First-principles data

compound & space group & method & remark & result \\
\hline
Ra2Mg17 & R-3m & r2SCAN & - & net magnetic moment 0.00 μB/formula unit \\
Cs2NaNiF6 & C2/m & r2SCAN+U & the magnetic order is undecided & magnetic moment per formula unit 1.0 μB \\
TiRhNi2 & I4/mmm, No. 139 & LDA & - & total spin moment 0.16 μB per formula unit \\
RhSn10Ge4SbO32 & Cm, No. 8 & HSE06 & - & net moment per formula unit 0.00 μB \\
CoC6H2O4N2·4H2O & C2/c, No. 15 & r2SCAN+rVV10 & - & net moment 0.00 μB/formula unit \\
KAuHg & Pnma, No. 62 & r2SCAN & - & magnetic moment per formula unit 0.00 μB \\
CoNi2InB & P4/mmm, No. 123 & r2SCAN & - & net magnetic moment per formula unit 0.00 μB \\
AgCu4Pt3O8 & P2/m, No. 10 & r2SCAN & - & magnetic moment per formula unit 0.97 μB \\
Na6Cr2O7 & Pc, No. 7 & PBE+U & another spin order may be lower & total magnetic moment per formula unit 4.00 μB \\
rhombohedral HoOF & - & r2SCAN+rVV10 & 4f moments left out & magnetic moment per formula unit 0.00 μB \\
HfNbP & Pnma, No. 62 & r2SCAN & - & net moment per formula unit 0.00 μB \\
ScHfRe3Al & R3m & r2SCAN & - & total spin moment 0.00 μB per formula unit \\
CaLaPt2P2 & P-3m1, No. 164 & r2SCAN & - & magnetic moment per formula unit 0.00 μB \\
Co5Al & P-62m & r2SCAN & - & magnetic moment 8.43 μB per formula unit \\
ThHf3Zr4O16 & I-4m2, No. 119 & HSE06 & - & net moment per formula unit 0.00 μB \\
langasite-type Sr3Fe3TaSi2O14 & - & r2SCAN+U & - & total spin moment per formula unit 5.00 μB \\
Ba3ZnNi2O6 & C2 & PBEsol & another spin order may be lower & magnetic moment per formula unit 4.00 μB \\
CrHfCN & P21/c & r2SCAN & another spin order may be lower & total spin moment 2.75 μB per formula unit \\
CsNb14P7S14 & P-6, No. 174 & r2SCAN+rVV10 & - & total spin moment 0.00 μB per formula unit \\
rock-salt VN & Fm-3m, No. 225 & HSE06+D3 & in its own antiferromagnetic order & total spin moment per formula unit 0.00 μB \\
CuGaTeSe & I2_12_12_1, No. 24 & r2SCAN & - & net moment per formula unit 0.00 μB \\
NbIrCo4 & F-43m, No. 216 & r2SCAN & - & total magnetic moment 7.52 μB per formula unit \\
KTaN2 & P4/nmm, No. 129 & r2SCAN & - & net magnetic moment per formula unit 0.00 μB \\
Ba2MnO3 & C2/c, No. 15 & r2SCAN+U & - & total spin moment 0.00 μB/formula unit \\
FrSbO3 & R-3, No. 148 & HSE06+D3 & - & net magnetic moment 0.00 μB per formula unit \\
Co3In4Ga3 & Im-3m, No. 229 & r2SCAN & - & net magnetic moment per formula unit 0.00 μB \\
KW5ReAsTe7 & Pm, No. 6 & r2SCAN & - & total spin moment per formula unit 0.00 μB \\
YSc2SbO7 & Cmcm & r2SCAN & - & net moment 0.00 μB per formula unit \\
Bi3FeO7 & P2_1, No. 4 & r2SCAN & - & total spin moment per formula unit 0.00 μB \\
CoMgCr4O8 & F-43m, No. 216 & r2SCAN & not the ground state & magnetic moment 15.02 μB/formula unit \\
Ba(SH)2 & P2_1/m, No. 11 & r2SCAN+rVV10 & - & net moment 0.00 μB per formula unit \\
CoRuAl6 & R3m, No. 160 & PBEsol & another spin order may be lower & magnetic moment 0.80 μB/formula unit \\